Within PBEsol, NbAl (I41/amd) is found to have a lowest zone-centre optic mode frequency (negative when imaginary) of 167.3 cm-1, an orientation-averaged linear thermal expansion coefficient αL(300 K) of 8.014 ppm/°C, a basal-plane linear expansion coefficient α⊥ at 300 K of 8.639 ppm/°C, a c-axis coefficient of thermal expansion (CTE) at 300 K of 6.764 ppm/°C, a Grüneisen parameter at 300 K of 1.589 and a CP(T = 300 K) of 46.34 J/(mol K).
When Ru (P63/mmc) is measured, the standard entropy is 6.82 cal/(mol K) (close-packed hexagonal). Within PBEsol, Ru is found to have an entropy (298.15 K) of 27.46 J/(mol K).